First-principles data

CsYTeSe [#160] was studied in HSE06, where its calculated bandgap energy equals 2.20 eV. Within TM, BaPdCuGa [#160] is found to have a calculated bandgap energy of 0.00 eV. Within HSE06, SmB₆O₈[B(OH)₃](OH)₅ [#2] (remark: 4f levels left out) is found to have a calculated bandgap energy of 7.82 eV. Within HSE06, MnRh [#221] (under biaxial strain of +2.4% in the (110) plane, other dimensions fixed) is found to have a calculated bandgap energy of 0.00 eV. Ga₄C₃ [#166] (same cell size and shape as Al₄C₃) was studied in r2SCAN, where its calculated bandgap energy equals 1.00 eV. Ru₃Pt₅ [#123] was studied in HSE06, where its calculated bandgap energy equals 0.00 eV. Within HSE06, CuFeBr4 [C2221] is found to have a calculated bandgap energy of 2.00 eV. Within r2SCAN, Zr₂PdCu [#123] (+2% [110] uniaxial strain) is found to have a calculated bandgap energy of 0.00 eV.